Computed values

| Compound | Symmetry | Functional | Result |
|---|---|---|---|
| TiFeSbO6 | #163 | r²SCAN+U | nearest-neighbour Ti–O distance 1.97 angstrom; nearest-neighbour Sb–O distance 1.99 angstrom; nearest-neighbour Fe–O distance 2.07 angstrom |
| Na2WF6 | P42/mnm | r²SCAN+U | nearest-neighbour W–F distance 1.96 angstrom; nearest-neighbour Na–F distance 2.25 angstrom |
| Pd8Sb2Te | #12 | r2SCAN | nearest-neighbour Pd–Sb distance 2.62 angstrom; nearest-neighbour Pd–Te distance 2.67 angstrom |
| C12H14N2O4S | #7 | r²SCAN+rVV10 | nearest-neighbour C–S distance 1.69 angstrom |
| NiMoP2 | #194 | r2SCAN | nearest-neighbour Ni–P distance 2.29 angstrom; nearest-neighbour Mo–P distance 2.46 angstrom |
| SnSr5Ge2 | #140 | r2SCAN | distance between nearest germanium atoms 2.65 angstrom; nearest-neighbour Sr–Ge distance 3.27 angstrom; nearest-neighbour Sr–Sn distance 3.56 angstrom |
| ZnAuPtMg | #119 | r2SCAN | nearest-neighbour Mg–Au distance 2.76 angstrom; nearest-neighbour Mg–Pt distance 2.76 angstrom; nearest-neighbour Pt–Zn distance 2.76 angstrom |
| CuPd5Sc2 | #55 | r2SCAN | nearest-neighbour Pd–Cu distance 2.68 angstrom; nearest-neighbour Sc–Pd distance 2.73 angstrom |
| Rh4Cu3CaO12 | #204 | r2SCAN | nearest-neighbour Cu–O distance 1.87 angstrom; nearest-neighbour Rh–O distance 2.00 angstrom; nearest-neighbour Ca–O distance 2.61 angstrom |
| BiSr3O6 | #148 | r2SCAN | nearest-neighbour Bi–O distance 2.11 angstrom; nearest-neighbour Sr–O distance 2.46 angstrom |
| Al3Hf4Y2N3 | #15 | r2SCAN | nearest-neighbour Hf–N distance 2.20 angstrom; nearest-neighbour Y–N distance 2.48 angstrom; distance between nearest aluminum atoms 2.84 angstrom |
| NiZr2Si | #38 | r2SCAN | nearest-neighbour Ni–Si distance 2.37 angstrom; nearest-neighbour Zr–Ni distance 2.74 angstrom; nearest-neighbour Zr–Si distance 2.75 angstrom |